Calculated properties

compound & symmetry & method & result \\
\hline
CuInTeS & No. 24 & r2SCAN+rVV10 & volume of the unit cell 402.4 Å³; number of formula units Z 4 \\
Pd2AgZn & Fm-3m & HISS & volume of the unit cell 243.4 Å³; number of atoms in the cell 16 \\
Pb$_2$SiSe$_4$ & No. 14 & PET-OMAD-S (machine-learned potential) & volume of the unit cell 776.8 Å³; number of atoms in the cell 28 \\
C$_{14}$H$_{18}$N$_4$O$_4$ & No. 14 & r2SCAN+rVV10 & volume of the unit cell (Z = 2) 668.8 Å³ \\
BaHfAs$_2$ & No. 166 & PBEsol & volume of the unit cell (hexagonal axes) 306.5 Å³; number of formula units Z 3 \\
Sc$_3$BSb & No. 221 & r2SCAN & volume of the unit cell 99.10 Å³; number of atoms in the cell 5 \\
NaLiCoAlO$_4$ & No. 8 & PET-OMat-S+D3(BJ) (machine-learned potential) & volume of the unit cell (16 atoms) 139.7 Å³; volume per atom 8.732 Å³ \\
Sn2GeSi5 & Pmm2 & rev-vdW-DF2 & volume of the unit cell 193.0 Å³; number of formula units Z 1 \\